compound	symmetry	functional	result
ZnCd7S2Se4Te2	Imm2	Stillinger-Weber (force field)	unit cell volume 886.0 Å³; number of formula units Z 2
hcp Ta	P63/mmc	r2SCAN	unit cell volume (2 atoms) 37.09 Å³
RhCu2In	I-4m2	MACE-MPA-0 (machine-learned potential)	unit cell volume (8 atoms) 118.2 Å³
SrAgBi	P63/mmc	r2SCAN	unit cell volume (6 atoms) 181.5 Å³
Th3Mg2C	P4132	PBEsol	unit cell volume (24 atoms) 577.9 Å³
BeZn7In8P8S8	P1	HSE06	unit cell volume (Z = 1) 727.7 Å³
BaSr5V2O8(AsO4)2	P-1	r2SCAN	unit cell volume 371.3 Å³; number of formula units Z 1
L10 NiPt	P4/mmm	OFR2	unit cell volume (2 atoms) 25.82 Å³; volume per atom 12.91 Å³